First-principles data

1. Ag5PdSc6 [Cmmm]: r2SCAN nearest neighbours (Sc–Pd) 2.88 Å, nearest neighbours (Sc–Ag) 2.91 Å
2. Ag2Br6CeTl [R3]: r²SCAN+U electrons per atom (filled shells, Ce 4f) 1.2, band centre from the valence band top (filled shells, Ce 4f) -0.16 eV, electrons per atom (filled shells, Br 4p) 5.4, band centre from the valence band top (filled shells, Br 4p) -2.38 eV
3. Au3Cu5 [Cmmm], +2.4% biaxial strain in the (001) plane: LDA volume 13 Å³ per atom
4. F6K3V [C2/m]: r²SCAN+U gap slope with pressure -7.5 meV/GPa, calculated gap slope with log volume 0.30 eV, calculated least direct gap slope with log volume 0.30 eV, log moment slope with log volume 0.02, hydrostatic bulk modulus 39.9 GPa
5. R3m InSe(0001) on F-43m CdS(111)A: r²SCAN+rVV10 work of separation 0.37 J/m², shortest distance across 3.03 Å, interface dipole -0.39 eV
6. O8W3 [P2/c]: r²SCAN+U energy above hull 88 meV/atom, density 8.41 g/cm³
7. scheelite-type lutetium orthovanadate [I4_1/a], Cl_O defect: HSE06 transition level above valence band (+1/0) 2.50 eV, transition level below conduction band (+1/0) 1.67 eV
8. In2MoO10Te2 [P2_1/c], Te_Mo defect: r²SCAN+rVV10 with HSE06 band edges (remark: further charges may be stable) zero phonon line (hole capture at charge -2) 2.25 eV, classical barrier to nonradiative capture (hole capture at charge -2) 0.23 eV, emission width at 300 K (hole capture at charge -2) 0.62 eV
9. Cl4ErH2Pr [P-6m2], Zr_Er defect, in equilibrium with the phases into which the crystal would decompose: r²SCAN+rVV10 with HSE06 band edges formation energy with Fermi level at valence band top (charge +1) -1.08 eV, formation energy with Fermi level at valence band top (charge 0) 2.42 eV
10. CrIr2Mo [P4/mmm]: r2SCAN electrons per atom (filled shells, Mo 4d) 5.2, band centre from the Fermi level (filled shells, Mo 4d) -3.06 eV, electrons per atom (filled shells, Cr 3d) 4.9, band centre from the Fermi level (filled shells, Cr 3d) -2.03 eV, electrons per atom (filled shells, Ir 5d) 7.9, band centre from the Fermi level (filled shells, Ir 5d) -3.35 eV
11. CoNbNiRh [Pmmm]: r2SCAN elastic constant (C11) 337 GPa, elastic constant (C12) 174 GPa, elastic constant (C13) 192 GPa, elastic constant (C22) 349 GPa, elastic constant (C23) 160 GPa, elastic constant (C33) 387 GPa
12. Ba3MoNaO6 [C2/c]: HSE06 sizes of the largest moments within atomic spheres (Mo) 0.50 μB